First-principles data

Q: What does r²SCAN give for Pu3AsO3 (R-3)?
A: The energy above the ground-state hull is 69 meV atom⁻¹, the E_coh per atom is 5.80 eV per atom, the D(E_F) is 0.47 per eV per atom, the Sommerfeld constant without mass enhancement is 7.84 mJ/(mol K²), the D_calc is 10.25 g/cm³ and the formation energy with SOC is -2.766 eV per atom.

Q: What does r²SCAN give for Ti6CN3 (P2_1/m, no. 11)?
A: The energy above the ground-state hull is 108 meV atom⁻¹, the E_coh per atom is 6.40 eV per atom, the D(E_F) is 0.40 per eV per atom, the Sommerfeld constant without mass enhancement is 9.5 mJ/(mol K²) and the D_calc is 5.09 g/cm³.

Q: What does r²SCAN give for YAu2(SO4)4 (C2/m, no. 12)?
A: The molar heat capacity at constant volume at 50 K is 78 J/(mol K), the molar heat capacity at constant volume at 100 K is 172 J/(mol K), the molar heat capacity at constant volume at 200 K is 292 J/(mol K), the molar heat capacity at constant volume at 298 K is 370 J/(mol K), the molar heat capacity at constant volume at 600 K is 490 J/(mol K) and the molar heat capacity at constant volume at 1000 K is 538 J/(mol K).

Q: What does r²SCAN give for Ca3Ni3Cu (Cmcm, no. 63)?
A: The energy above the ground-state hull is 25 meV atom⁻¹, the E_coh per atom is 3.53 eV per atom, the D(E_F) is 0.64 per eV per atom, the Sommerfeld constant without mass enhancement is 10.50 mJ/(mol K²) and the D_calc is 4.46 g/cm³.

Q: What does PBEsol+DMFT give for CoAl7 (P2/m) (on the lattice of AgAl7)?
A: The Sommerfeld constant is 12.024 mJ/(mol K²).

Task: estimate the PBEsol+DMFT result for PrCuO3 (R-3c, no. 167).
Answer: Sommerfeld constant 4.250 mJ/(mol K²)

Q: What does r²SCAN give for Mg2Au3Bi (P4/mmm, no. 123)?
A: The energy above the ground-state hull is 81 meV atom⁻¹, the E_coh per atom is 3.03 eV per atom, the D(E_F) is 0.35 per eV per atom, the Sommerfeld constant without mass enhancement is 4.92 mJ/(mol K²), the D_calc is 11.89 g/cm³ and the formation energy with SOC is -0.343 eV per atom.

Task: estimate the r²SCAN result for ScZrMn17 (P1, no. 1).
Answer: energy above the ground-state hull 69 meV atom⁻¹, E_coh per atom 3.38 eV per atom, D(E_F) 0.59 per eV per atom, Sommerfeld constant without mass enhancement 26.2 mJ/(mol K²) and D_calc 6.05 g/cm³

Task: estimate the a learned potential, harmonic, at constant volume, on a structure that the potential relaxed and DFT didn't result for Ba2AuScO4 (P4/mmm, no. 123).
Answer: MLIP harmonic C_V(298 K) 168.8 J/(mol K)

Task: estimate the r²SCAN result for Pd2Ga with Ni on 8 of 16 Pd sites and Pb on 2 of 8 Ga sites (remark: it fails the test of stability).
Answer: ΔV/V on formation from the elements -11.8 %, formation enthalpy ΔH_f -0.333 eV/atom and decomposition energy (compound minus competing phases) 0.097 eV/atom

Task: estimate the r²SCAN+rVV10 result for C10H8MnN6O4S2 (P-1, no. 2).
Answer: molar heat capacity at constant volume at 50 K 87 J/(mol K), molar heat capacity at constant volume at 100 K 164 J/(mol K), molar heat capacity at constant volume at 200 K 273 J/(mol K), molar heat capacity at constant volume at 298 K 360 J/(mol K), molar heat capacity at constant volume at 600 K 536 J/(mol K) and molar heat capacity at constant volume at 1000 K 642 J/(mol K)

Task: estimate the r²SCAN result for BaTeF6 (Fdd2, no. 43).
Answer: molar heat capacity at constant volume at 50 K 55.2 J/(mol K), molar heat capacity at constant volume at 100 K 101.6 J/(mol K), molar heat capacity at constant volume at 200 K 152.0 J/(mol K), molar heat capacity at constant volume at 298 K 172.8 J/(mol K), molar heat capacity at constant volume at 600 K 192.0 J/(mol K) and molar heat capacity at constant volume at 1000 K 196.8 J/(mol K)

Task: estimate the a learned potential, harmonic, on a structure that the potential relaxed and DFT didn't result for NiF2 (Pa-3).
Answer: edge ratio ν_high/ν_low of the lowest-lying vibrational band gap predicted by an ML potential (1 for a gapless spectrum) 1, zero-point vibrational energy (ZPVE) from a machine-learning interatomic potential 56.5 meV atom⁻¹ and vibrational entropy at 298 K from a machine-learning potential 60.0 J/(mol K)
In experiments on NiF2 (P42/mnm), the standard entropy is 73.6 J/(mol K) (298 K).

Task: estimate the r²SCAN result for La3MgN3 (P4/mmm, no. 123).
Answer: energy above the ground-state hull 61 meV atom⁻¹, E_coh per atom 5.23 eV per atom, D(E_F) 0.41 per eV per atom, Sommerfeld constant without mass enhancement 6.72 mJ/(mol K²) and D_calc 5.94 g/cm³

Q: What does r²SCAN+rVV10 give for non-crystalline Al-B-Si-O-N (cation ratio Al:B:Si = 54:26:20, N/(N+O) = 0.5) (remark: a learned potential made the glass)?
A: The S_vib at T = 300 K is 1.40 k_B per atom and the energy of zero-point motion is 107 meV atom⁻¹.

Q: What does r²SCAN+rVV10 give for ordered MgTe0.25Se0.75 (R3m, no. 160)?
A: The vibrational entropy at 50 K is 9.4 J/(mol K), the vibrational entropy at 100 K is 24.4 J/(mol K), the vibrational entropy at 200 K is 49.6 J/(mol K), the vibrational entropy at 298 K is 67.2 J/(mol K), the vibrational entropy at 600 K is 100.6 J/(mol K) and the vibrational entropy at 1000 K is 125.8 J/(mol K).

Q: What does r²SCAN give for ZrCo2RuB (P4/mmm)?
A: The energy above the ground-state hull is 116 meV atom⁻¹, the E_coh per atom is 5.90 eV per atom, the D(E_F) is 0.38 per eV per atom, the Sommerfeld constant without mass enhancement is 4.50 mJ/(mol K²) and the D_calc is 8.62 g/cm³.

Q: What does PBEsol+DMFT give for LaPt2Ni3 (P6/mmm)?
A: The Sommerfeld constant is 36.366 mJ/(mol K²).

Task: estimate the self-consistent phonons (a learned potential corrected by r²SCAN, on DFT's structure as the potential relaxed it when warm) result for Tl2PbO4 (Fd-3m, no. 227) (temperature: 300).
Answer: SCPH vibrational entropy S_vib at 300 K (r2SCAN-corrected potential) 213.5 J/(mol K), minimum T with no imaginary phonon modes (SCPH + r²SCAN-corrected MLIP) 0.0 K and degree of anharmonicity σ at 300 K from SCPH with a machine-learned potential corrected to r2SCAN, neglecting zero-point vibrations 0.33

Q: What does PBEsol+DMFT give for NiAl4 (I4/m, no. 87) ((001) biaxial strain, ε = -2.4%)?
A: The Sommerfeld constant is 5.235 mJ/(mol K²).

Task: estimate the r²SCAN, harmonic result for Sc5Ge4 (Cmce, no. 64).
Answer: upper edge divided by lower edge of the lowest-frequency gap in the r2SCAN phonon spectrum (set to 1 without a gap) 1, zero-point energy (r2SCAN) 33.0 meV atom⁻¹ and r²SCAN-calculated S_vib at 298 K 279.0 J/(mol K)

Task: estimate the r²SCAN+rVV10 result for BaSi2As2 (P4_2mc, no. 105).
Answer: molar heat capacity at constant volume at 50 K 38.0 J/(mol K), molar heat capacity at constant volume at 100 K 70.5 J/(mol K), molar heat capacity at constant volume at 200 K 101.0 J/(mol K), molar heat capacity at constant volume at 298 K 112.5 J/(mol K), molar heat capacity at constant volume at 600 K 121.5 J/(mol K) and molar heat capacity at constant volume at 1000 K 123.5 J/(mol K)

Q: What does PET-OMAD-S (machine-learned potential) give for half-Heusler VCoSn?
A: The wavenumber of the lowest-lying optical phonon at the Brillouin zone centre (negative if imaginary) is 232.0 1/cm, the α_V/3 (300 K) is 8.908 ppm/K, the Grüneisen coefficient at a temperature of 300 K is 1.797, the C_p(300 K) is 69.36 J/(mol K) and the S at 298.15 K is 85.47 J/(mol K).

Q: What does r²SCAN give for WRh8 (I4/mmm)?
A: The energy above the ground-state hull is 0.0 meV atom⁻¹, the E_coh per atom is 5.87 eV per atom, the D(E_F) is 0.96 per eV per atom, the Sommerfeld constant without mass enhancement is 20.43 mJ/(mol K²), the D_calc is 13.36 g/cm³ and the formation energy with SOC is -0.146 eV per atom.

Q: What does PBEsol+DMFT give for HfCoGe (Pnma, no. 62) (+2.4% (001) biaxial strain, out-of-plane dimension fixed)?
A: The Sommerfeld constant is 7.161 mJ/(mol K²).

Q: What does r²SCAN give for Sc3SnO (P4/mbm, no. 127)?
A: The density ρ at T = 300 K is 5.01 g/cm³, the bulk modulus K_0 in the static approximation is 99 GPa, the bulk modulus (0 K) is 97 GPa, the bulk modulus (300 K) is 95 GPa, the Cp at 300 K is 117.0 J/(mol K) and the heat capacity per unit mass at 300 K is 0.434 J/(g K).

Task: estimate the PBEsol+DMFT result for FeIr6Cu (P4/mmm, no. 123) (ε_[110] = -2.4%, uniaxial).
Answer: Sommerfeld constant 31.296 mJ/(mol K²)

Task: estimate the PBEsol+DMFT result for TiPd2 (C2/m, no. 12).
Answer: Sommerfeld constant 3.951 mJ/(mol K²)

Q: What does a learned potential, harmonic, on a structure that the potential relaxed and DFT didn't give for Zr2AlSi (Amm2, no. 38) (element: Zr)?
A: The edge ratio ν_high/ν_low of the lowest-lying vibrational band gap predicted by an ML potential (1 for a gapless spectrum) is 1.37, the zero-point vibrational energy (ZPVE) from a machine-learning interatomic potential is 44.7 meV atom⁻¹, the vibrational entropy at 298 K from a machine-learning potential is 100.8 J/(mol K), the Zr phonon band center (MLIP) is 168 1/cm and the rms displacement of Zr along one axis at 298 K from a machine-learned potential is 0.064 Å.

Q: What does r²SCAN give for Co3Ir2 (P2/c)?
A: The energy above the ground-state hull is 72 meV atom⁻¹, the E_coh per atom is 5.61 eV per atom, the D(E_F) is 0.86 per eV per atom, the Sommerfeld constant without mass enhancement is 10.20 mJ/(mol K²), the D_calc is 14.89 g/cm³ and the formation energy with SOC is 0.066 eV per atom.

Task: estimate the r²SCAN result for TiIr3Ga2 (Cmmm).
Answer: energy above the ground-state hull 89 meV atom⁻¹, E_coh per atom 5.94 eV per atom, D(E_F) 0.35 per eV per atom, Sommerfeld constant without mass enhancement 4.98 mJ/(mol K²), D_calc 14.83 g/cm³ and formation energy with SOC -0.626 eV per atom

Q: What does r²SCAN give for YScNi2Al4 (Amm2, no. 38)?
A: The energy above the ground-state hull is 14 meV atom⁻¹, the E_coh per atom is 4.65 eV per atom, the D(E_F) is 0.41 per eV per atom, the Sommerfeld constant without mass enhancement is 7.68 mJ/(mol K²) and the D_calc is 4.46 g/cm³.